First-principles data

Within DFT (r2SCAN), Cu3GeO4 (Cm, #8) is found to have an energy above hull (E_hull) of 122 meV per atom, a cohesive energy of 4.31 eV/atom, a DOS at the Fermi level of 0.36 per eV per atom, a bare Sommerfeld coefficient of 6.72 mJ/(mol K²) and a D_calc of 5.83 g/cm³.